Calculated properties

Task: estimate the r2SCAN+rVV10 result for TlBiSe2 (R-3m, #166).
Answer: lattice thermal conductivity in its best direction at 300 K by the Boltzmann equation in r2SCAN 1.18 W/(m K)

Task: estimate the DFT (r2SCAN) result for Na2CrIr2S6 (C2/m, #12).
Answer: site moments (Cr) 2.78 μB and site moments (Ir) -0.18 μB

Q: What does r2SCAN+rVV10 give for the (010) face of Sr5Sn2P6 (Pbam, #55) (Sr-terminated, with P beneath, from the bulk band edges)?
A: The surface ionization energy is 2.3 eV.

Task: estimate the HSEsol result for Ni2TaAl (Fm-3m, #225).
Answer: lattice constant a 5.890 Å
Experiment gives Ni2TaAl (Fm-3m) a = 5.949 Å (Cu2MnAl type).

Q: What does r2SCAN+U give for NaBiFeNbO6 (R3, #146)?
A: The formation energy is -2.1 eV/atom.

Task: estimate the DFT (r2SCAN) result for Sc2ZrRu5Si2 (P4/mbm, #127).
Answer: permittivity at 633 nm (ε1) 13 and permittivity at 633 nm (ε2) 18

Q: What does DFT (r2SCAN) give for Na2WO4 (Fd-3m)?
A: The cohesive energy with spin-orbit coupling is 5.35 eV/atom.

Q: What does r2SCAN + SOC give for n-type carriers in Pb2AuI7 (P-1, #2) (remark: The undoped crystal's own electrons and holes change the coefficient by 10 μV/K or more up to 10¹⁹ per cm³ at 900 K, and the second set's often at heavier doping and lower temperature too. Those values hang on the gap, and on giving electrons and holes the same relaxation time. r2SCAN usually makes a gap too narrow. HSE06 gives these bands a gap of 1.29 eV)?
A: The Seebeck coefficient at 900 K (doping 1e+18 per cm³) is -370 μV/K, the Seebeck coefficient at 900 K (doping 1e+19 per cm³) is -480 μV/K, the Seebeck coefficient at 900 K (doping 1e+20 per cm³) is -315 μV/K and the Seebeck coefficient at 900 K (doping 1e+21 per cm³) is -106 μV/K.

Task: estimate the DFT (r2SCAN) result for Y2Sc5 (C2/m).
Answer: nearest neighbours (Y–Sc) 3.31 Å and nearest neighbours (Sc–Sc) 3.34 Å

Q: What does r2SCAN+rVV10 give for Sb-121 Moessbauer spectrometry of InSbTe2 (R3m, #160)?
A: The isomer shift against InSb (Sb) is -6.32 mm/s, the quadrupole coupling (Sb) is -0.19 mm/s, the field gradient Vzz (Sb) is 0.42 ×10²¹ V/m² and the field gradient's asymmetry (Sb) is 0.00.

Q: What does r2SCAN+U give for FeCrF6 (R-3, #148) (T = 600 K)?
A: The lattice thermal conductivity within one 100 nm grain (a) is 3.7 W/(m K), the lattice thermal conductivity within one 100 nm grain (b) is 3.7 W/(m K) and the lattice thermal conductivity within one 100 nm grain (c) is 5.2 W/(m K).

Task: estimate the r2SCAN + SOC result for Sr3SiO (Imma, #74) (remark: The undoped crystal's own electrons and holes change the coefficient by 10 μV/K or more up to 10¹⁸ per cm³ at 600 K and up to 10¹⁹ at 900 K, and the second set's often at heavier doping and lower temperature too. Those values hang on the gap, and on giving electrons and holes the same relaxation time. r2SCAN usually makes a gap too narrow. HSE06 gives these bands a gap of 0.58 eV).
Answer: undoped Seebeck coefficient (c, 300 K) 65 μV/K, undoped Seebeck coefficient (c, 600 K) 15 μV/K and undoped Seebeck coefficient (c, 900 K) 9 μV/K

Q: What does r2SCAN+rVV10 give for a-Ga–Te (21 at.% Ga and 79 at.% Te) (remark: a learned potential made the glass)?
A: The harmonic heat capacity (100 K) is 0.174 J/(g K), the harmonic heat capacity (150 K) is 0.194 J/(g K), the harmonic heat capacity (200 K) is 0.203 J/(g K), the harmonic heat capacity (250 K) is 0.208 J/(g K), the harmonic heat capacity (300 K) is 0.210 J/(g K) and the harmonic heat capacity (400 K) is 0.213 J/(g K).

Task: estimate the r2SCAN+rVV10 shifted to the HSE06 gap result for C12H16BN6NaS3 (P-1, #2).
Answer: refractive index at 589 nm (at 55° from b) 1.77, refractive index at 589 nm (at 36° from b) 1.84 and refractive index at 589 nm (at 46° from c) 1.91

Task: estimate the DFT (r2SCAN) result for YPd3Zn9 (C2/m).
Answer: interband ε2 (3 eV) 8.5 and interband ε2 (5 eV) 6.3

Task: estimate the DFT (r2SCAN) result for La3Ni6Zn2 (Im-3m).
Answer: electrons outside the atoms per formula unit 0.06

Task: estimate the hybrid DFT (HSE06) result for P on the Zn site (P_Zn) in Sr2ZnP2 (Ibam, #72) (remark: further charges may be stable).
Answer: transition level above valence band (+3/+1) 0.33 eV, transition level below conduction band (+3/+1) 1.07 eV, transition level above valence band (+1/0) 0.82 eV, transition level below conduction band (+1/0) 0.57 eV, transition level above valence band (0/-1) 0.87 eV and transition level below conduction band (0/-1) 0.53 eV

Task: estimate the DFT (r2SCAN) result for Zr2O (P-31m).
Answer: unscreened plasma energy of free electrons 2.55 eV, least unscreened plasma energy over polarisations 1.96 eV, lowest plasmon 7.52 eV, sunlight absorbed by an opaque piece 49 %, daylight through a 10 nm film 24 % and width of hyperbolic range 0.00 eV

Q: What does r2SCAN+rVV10 give for Rb2Ag2US4 (C2/m, #12)?
A: The electron effective mass is 3.20 m_e.

Task: estimate the DFT (r2SCAN) result for the (130) face of FeSiB (Cmcm, #63).
Answer: surface energy 0.8 J/m2

Task: estimate the DFT (LDA) result for RbTlO (R3m) (remark: without LO-TO splitting).
Answer: highest zone-center phonon 349 cm-1

Q: What does PET-OMAD-S (machine-learned potential) give for Li2HPS4 (P1, #1)?
A: The shear modulus (Hill average) is 11.24 GPa, the Young's modulus (Hill average) is 28.83 GPa, the highest zone-centre vibration of the computed cell is 2054 cm⁻¹, the Poisson's ratio (Hill average) is 0.282, the longitudinal speed of sound in a polycrystal is 4.307 km/s and the transverse speed of sound in a polycrystal is 2.372 km/s.

Q: What does hybrid DFT (HSE06) give for the (11-20) surface of MgPt2Ga (P63/mmc) (10.6 Å film)?
A: The calculated band gap is 0.0 eV.

Q: What does DFT (r2SCAN) give for the (001) face of K2(H3PO4)(SeO4) (Pc, #7)?
A: The surface energy is 0.3 J/m2.